Q: What does GGA-PBEsol give for B1 hafnium nitride?
A: The unit-cell volume is 91.54 Å³, the number of formula units Z is 4 and the volume per atom is 11.44 Å³.

Task: estimate the HSE result for monoclinic YInGe2O7 (C2, No. 5).
Answer: unit-cell volume (22 atoms) 295.5 Å³ and volume per atom 13.43 Å³